DFT results

According to r2SCAN+rVV10, AgAuO·H<sub>2</sub>O [P1, triclinic] has a mass per unit volume of 8.74 g cm⁻³, an energy relative to the most stable decomposition products of 41 meV/atom, a cohesive energy of the solid of 3.48 eV atom⁻¹ and a DOS at E<sub>F</sub> of 0.06 per eV per atom.

At the r2SCAN level, Co<sub>2</sub>Sc<sub>2</sub>Sn [Immm, orthorhombic] shows a mass per unit volume of 6.28 g cm⁻³.

According to r2SCAN+rVV10, HgZn3Se4 [Pmn21] has a mass per unit volume of 6.19 g cm⁻³, an energy relative to the most stable decomposition products of 15 meV/atom and a cohesive energy of the solid of 2.74 eV atom⁻¹.

According to r2SCAN+rVV10, 54Ta<sub>2</sub>O<sub>5</sub>·35Lu<sub>2</sub>O<sub>3</sub>·11Al<sub>2</sub>O<sub>3</sub> glass (remark: a learned potential made the glass) has a mass density ρ<sub>m</sub> of 8.134 g cm⁻³, an elastic modulus (E) of 116.204 GPa, a mean cationic coordination number ⟨CN⟩ of 5.970, an average bond length d<sub>avg</sub> of 2.073 Å and a per-atom formation energy of -3.310 eV atom⁻¹.

According to r2SCAN+rVV10, 71SnO<sub>2</sub>·22.6In<sub>2</sub>O<sub>3</sub>·6.5Ga<sub>2</sub>O<sub>3</sub> glass (remark: a learned potential made the glass) has a mass density ρ<sub>m</sub> of 6.534 g cm⁻³, an elastic modulus (E) of 116.526 GPa, a mean cationic coordination number ⟨CN⟩ of 5.710, an average bond length d<sub>avg</sub> of 2.084 Å and a per-atom formation energy of -1.784 eV atom⁻¹.

According to r2SCAN, LaLu<sub>2</sub>N<sub>3</sub> [P-3m1, trigonal] has a mass per unit volume of 9.85 g cm⁻³ and a cohesive energy of the solid of 6.30 eV atom⁻¹.

At the r2SCAN level, Al<sub>2</sub>As<sub>2</sub>Ni<sub>15</sub>Zn<sub>12</sub> [C2/m, monoclinic] shows a mass per unit volume of 8.31 g cm⁻³, an energy relative to the most stable decomposition products of 31 meV/atom, a cohesive energy of the solid of 3.52 eV atom⁻¹ and a DOS at E<sub>F</sub> of 0.34 per eV per atom.

At the r2SCAN+rVV10 level, amorphous Al50Si50 oxynitride with 38% N (remark: a learned potential made the glass) shows a mass density ρ<sub>m</sub> of 2.921 g cm⁻³, an elastic modulus (E) of 167.132 GPa, a mean cationic coordination number ⟨CN⟩ of 4.087, an average bond length d<sub>avg</sub> of 1.754 Å and a per-atom formation energy of -2.294 eV atom⁻¹.

According to r2SCAN+rVV10, S<sub>2</sub>SeSr [P-42<sub>1</sub>m, tetragonal] has a mass per unit volume of 4.18 g cm⁻³, an energy relative to the most stable decomposition products of 27 meV/atom and a cohesive energy of the solid of 3.92 eV atom⁻¹.

At the r2SCAN level, HfZrMo4O16 [Pm] shows a mass per unit volume of 3.822 g cm⁻³, an average nearest-neighbor distance of 1.784 Å, a lattice constant a of 7.314 Å, a cell length b of 5.891 Å, a unit-cell parameter c of 9.170 Å and a lattice angle β of the conventional cell of 90.04 degrees.

At the r2SCAN+rVV10 level, Si<sub>0.51</sub>Al<sub>0.49</sub>O<sub>1.048</sub>N<sub>0.471</sub> glass (remark: a learned potential made the glass) shows a dens. of 2.92 g cm⁻³.

At the r2SCAN level, B<sub>2</sub>La<sub>3</sub> [Pm, monoclinic] shows a mass per unit volume of 5.52 g cm⁻³, a cohesive energy of the solid of 5.06 eV atom⁻¹ and a DOS at E<sub>F</sub> of 0.86 per eV per atom.

At the r2SCAN level, O<sub>3</sub>Pd<sub>2</sub> [Cmmm, orthorhombic] shows a mass per unit volume of 7.50 g cm⁻³, a cohesive energy of the solid of 3.76 eV atom⁻¹ and a DOS at E<sub>F</sub> of 0.188 per eV per atom.

At the r2SCAN level, Hf<sub>2</sub>N<sub>2</sub>Te [Immm, orthorhombic] shows a mass per unit volume of 8.963 g cm⁻³, an average nearest-neighbor distance of 2.296 Å, a lattice constant a of 3.685 Å, a cell length b of 4.103 Å, a unit-cell parameter c of 12.56 Å and a mean distance d<sub>avg</sub> of the 4 nearest atoms from the Te site of 2.958 Å.

According to r2SCAN+D3(BJ), HfS<sub>4</sub>Zr [Cm, monoclinic] has a mass per unit volume of 4.851 g cm⁻³, an average nearest-neighbor distance of 2.539 Å, a lattice constant a of 24.48 Å, a cell length b of 3.647 Å, a unit-cell parameter c of 6.317 Å and a lattice angle β of the conventional cell of 105.0 degrees.

At the r2SCAN+rVV10 level, amorphous Zr51Al37La12 oxide (remark: a learned potential made the glass) shows a dens. of 4.84 g cm⁻³.

At the r2SCAN level, Ag<sub>2</sub>Cd<sub>8</sub>LaTl [R-3m, rhombohedral] shows a mass per unit volume of 8.90 g cm⁻³, an energy relative to the most stable decomposition products of 55 meV/atom, a cohesive energy of the solid of 1.84 eV atom⁻¹ and a DOS at E<sub>F</sub> of 0.34 per eV per atom.

At the vdW-DF3-opt2 level, beta-Mo<sub>2</sub>O<sub>8</sub>Zr shows a mass per unit volume of 4.93 g cm⁻³ and an energy relative to the most stable decomposition products of 20 meV/atom. When it is measured, the density is 4.771 g/cm³ (monoclinic, powder, X-ray density, X-ray diffraction).

According to r2SCAN, F<sub>6</sub>HfRbTl [P312, trigonal] has a mass per unit volume of 5.029 g cm⁻³, an average nearest-neighbor distance of 2.186 Å, a lattice constant a of 6.555 Å and a mean distance d<sub>avg</sub> of the 6 nearest atoms from the Rb site of 2.864 Å.

At the r2SCAN+rVV10 level, NiCrP2S6 [P21] shows a mass per unit volume of 3.19 g cm⁻³, an energy relative to the most stable decomposition products of 59 meV/atom and a cohesive energy of the solid of 3.92 eV atom⁻¹.

At the r2SCAN level, hexagonal CoNiP [P-62m] shows a mass per unit volume of 7.78 g cm⁻³, a cohesive energy of the solid of 4.68 eV atom⁻¹ and a DOS at E<sub>F</sub> of 0.411 per eV per atom.

At the r2SCAN level, c-N<sub>4</sub>Zr<sub>3</sub> shows a mass per unit volume of 7.04 g cm⁻³, an energy relative to the most stable decomposition products of 61 meV/atom and a cohesive energy of the solid of 6.92 eV atom⁻¹. Experiment gives it a density of 7.15 g/cm³ (cubic (c-N4Zr3)).

According to r2SCAN+rVV10, Si<sub>0.77</sub>Zr<sub>0.12</sub>Ba<sub>0.11</sub>O<sub>0.811</sub>N<sub>0.719</sub> glass (remark: a learned potential made the glass) has a mass density ρ<sub>m</sub> of 3.489 g cm⁻³, an elastic modulus (E) of 117.083 GPa, a mean cationic coordination number ⟨CN⟩ of 4.620, an average bond length d<sub>avg</sub> of 1.987 Å and a per-atom formation energy of -2.134 eV atom⁻¹.

According to r2SCAN, BiO<sub>8</sub>V<sub>2</sub>Y [I-4m2, tetragonal] has a mass per unit volume of 5.29 g cm⁻³, an energy relative to the most stable decomposition products of 5 meV/atom and a cohesive energy of the solid of 5.91 eV atom⁻¹.

At the r2SCAN level, AsGeScTe<sub>4</sub> [Pnma, orthorhombic] shows a mass per unit volume of 5.38 g cm⁻³, an energy relative to the most stable decomposition products of 41 meV/atom and a cohesive energy of the solid of 3.33 eV atom⁻¹.

At the OFR2 level, Co<sub>2</sub>FeMn [Pmm2, orthorhombic] shows a mass per unit volume of 9.07 g cm⁻³ and a DOS at E<sub>F</sub> of 1.10 per eV per atom.

According to r2SCAN, LaCdBiO [P4/nmm] has a mass per unit volume of 8.24 g cm⁻³, an energy relative to the most stable decomposition products of 7 meV/atom and a cohesive energy of the solid of 4.35 eV atom⁻¹.

At the r2SCAN+rVV10 level, Ge<sub>13</sub>Si<sub>18</sub>Te<sub>22</sub>Se<sub>47</sub> glass (remark: a learned potential made the glass) shows a mass density ρ<sub>m</sub> of 4.149 g cm⁻³, an elastic modulus (E) of 15.962 GPa, an average coordination number of 2.650, an average bond length d<sub>avg</sub> of 2.420 Å and a per-atom formation energy of -0.219 eV atom⁻¹.

According to r2SCAN, AuHg<sub>4</sub>Pd<sub>3</sub>Sc<sub>4</sub> [P4mm, tetragonal] has a mass per unit volume of 11.10 g cm⁻³, an energy relative to the most stable decomposition products of -5 meV/atom, a cohesive energy of the solid of 3.51 eV atom⁻¹ and a DOS at E<sub>F</sub> of 0.33 per eV per atom.

At the r2SCAN level, Al<sub>5</sub>Co<sub>4</sub>Fe [P4/mmm, tetragonal] shows a mass per unit volume of 6.15 g cm⁻³ and a cohesive energy of the solid of 4.62 eV atom⁻¹.

According to vdW-DF-cx, Al<sub>2</sub>Ge<sub>2</sub>Nd [P-3m1, trigonal] has a mass per unit volume of 5.32 g cm⁻³, an energy relative to the most stable decomposition products of -8 meV/atom and a DOS at E<sub>F</sub> of 0.33 per eV per atom.

At the r2SCAN+rVV10 level, RuSbTe<sub>4</sub> [P2/m, monoclinic] shows a mass per unit volume of 7.40 g cm⁻³, an energy relative to the most stable decomposition products of 52 meV/atom, a cohesive energy of the solid of 3.46 eV atom⁻¹ and a DOS at E<sub>F</sub> of 0.34 per eV per atom.